DFT results

r2SCAN gives Ba2HgSe2 in Cmcm a cell volume (Z = 12) of 2167 Å³ and a volume per atom of 36.12 Å³.

r2SCAN+U predicts that AcNbVO6 in C2 has a cell volume (18 atoms) of 251.3 Å³.